With DFT (r2SCAN), we obtain for Dy2Fe2Si2C (space group C2/m, #12) a largest spin moment within a sphere without 4f moments of 1.44 μB.

Calculations on SmCo2Ge2 (space group I4/mmm, #139) with DFT (r2SCAN) yield a largest spin moment within a sphere without 4f moments of 1.02 μB.